Calculated properties

Hf5TaN6 in C2/m was studied in r2SCAN meta-GGA, where its states at Fermi level with spin-orbit coupling equals 0.31 per eV per atom and its cohesive energy with spin-orbit coupling equals 7.26 eV/atom.
Within r2SCAN meta-GGA, TaCoNi2 in I4/mmm is found to have a states at Fermi level with spin-orbit coupling of 0.40 per eV per atom and a cohesive energy with spin-orbit coupling of 5.55 eV/atom.